r2SCAN+rVV10 with HSE06 band edges gives a bilayer with GeI₂ on top of HfNBr a conduction band offset ΔEc (positive if lower in the bottom layer) of 0.441 eV.
r2SCAN+rVV10 with HSE06 band edges gives a bilayer with WS₂ on top of MoTe₂ a conduction band offset ΔEc (positive if lower in the bottom layer) of -0.062 eV.
r2SCAN+rVV10 with HSE06 band edges gives a bilayer with PtTeSe on top of MoSTe (remark: unreliable, as it has next to no gap) a conduction band offset ΔEc (positive if lower in the bottom layer) of -1.03 eV.
r2SCAN+rVV10 with HSE06 band edges predicts that PtSeS on GaGeTe has a conduction band offset ΔEc (positive if lower in the bottom layer) of -0.733 eV.
r2SCAN+rVV10 with HSE06 band edges gives a bilayer with PtSeTe on top of HfS₂ (remark: unreliable, as it has next to no gap) a conduction band offset ΔEc (positive if lower in the bottom layer) of 1.01 eV.
r2SCAN+rVV10 with HSE06 band edges gives GaSe on MgAl2S4 a conduction band offset ΔEc (positive if lower in the bottom layer) of -0.422 eV.
r2SCAN+rVV10 with HSE06 band edges gives a bilayer with InSe on top of Cu₂WS₄ a conduction band offset ΔEc (positive if lower in the bottom layer) of -0.221 eV.
r2SCAN+rVV10 with HSE06 band edges gives a bilayer with CaFI on top of ZrSe₂ a conduction band offset ΔEc (positive if lower in the bottom layer) of 3.13 eV.
r2SCAN+rVV10 with HSE06 band edges predicts that a bilayer with MgBr₂ on top of PtSSe has a conduction band offset ΔEc (positive if lower in the bottom layer) of 1.71 eV.
r2SCAN+rVV10 with HSE06 band edges predicts that a bilayer with MoₓW₁₋ₓS₂ (x = 0.75) on top of InSe has a conduction band offset ΔEc (positive if lower in the bottom layer) of -0.0446 eV.
r2SCAN+rVV10 with HSE06 band edges predicts that a bilayer with MgAl₂S₄ on top of In2Se3-tet has a conduction band offset ΔEc (positive if lower in the bottom layer) of 1.06 eV.
r2SCAN+rVV10 with HSE06 band edges predicts that WSeTe on Mo0.75W0.25S2 has a conduction band offset ΔEc (positive if lower in the bottom layer) of 0.859 eV.